Y₂HfO₅ (Cmcm), +2.4% (001) biaxial strain, out-of-plane dimension fixed by r2SCAN → mean nearest-neighbor separation 2.139 Å, d_min(Hf–first shell) 2.029 Å, largest Hf–ligand distance in the first coordination shell 2.187 Å
β-silicon nitride (P6₃/m), oxygen–aluminum defect pair (Oᵢ–Al_Si) by r2SCAN → metastable (-1/-2) level relative to the valence band maximum 2.51 eV